1. Hf3ZrBN3 (Pm-3m): r2SCAN real part of the dielectric function at 633 nm -4.4, imaginary permittivity ε″ at 633 nm 12
2. Hf2CrAl3 (P6_3/mmc): r2SCAN real part of the dielectric function at 633 nm 0.81, imaginary permittivity ε″ at 633 nm 25
3. Pd3AuO6 (Cmmm): r2SCAN real part of the dielectric function at 633 nm 4.6, imaginary permittivity ε″ at 633 nm 13
4. Hf2MnSi2 (P4/mbm): r2SCAN real part of the dielectric function at 633 nm 3.4, imaginary permittivity ε″ at 633 nm 20